With DFT-r2SCAN, we obtain for D019 Mg<sub>3</sub>Al an energy above hull of 19 meV/atom, a cohesive energy of 2.17 eV/atom, a states at Fermi level of 0.47 per eV per atom, an unenhanced Sommerfeld coefficient of 4.44 mJ/(mol K²) and a density of 2.01 g/cm³.

With PBEsol+DMFT, we obtain for the (11-20) facet of Co1 Ir3 (R-3m) (d<sub>slab</sub> = 4.0 Å) an electronic heat capacity coefficient γ of 29.376 mJ/(mol K²).